DFT results

compound & symmetry & theory & energy of mixing from Ag2CdGeTe4 and Ag2CdGeSe4 in the I-42m structure [meV/atom] \\
\hline
Ag2CdGeTeSe3 & #8 & MS0 & 6.777 \\